Simulation summary

Compound & Symmetry & Theory & Random phase approximation (RPA) bulk modulus B [GPa] \\
\hline
S2SeTh3 & I4/mmm & the RPA on the bulk modulus (on r2SCAN's orbitals) & 125 \\
lithium bismuth telluride Li8Bi2Te & I4/mmm & the RPA on the bulk modulus (on r2SCAN's orbitals) & 31 \\